DFT results

Q: What does PBEsol, Reuss's bound at 300 K give for LaB2C2 in P4/mbm?
A: The PBEsol Reuss bulk modulus KR at 300 K is 152 GPa.

When ZrC (Fm-3m) is measured, the bulk modulus is 227.9 GPa (NaCl type).
Task: estimate the PBEsol, Reuss's bound at 300 K result for rock-salt zirconium(IV) carbide.
Answer: PBEsol Reuss bulk modulus KR at 300 K 230 GPa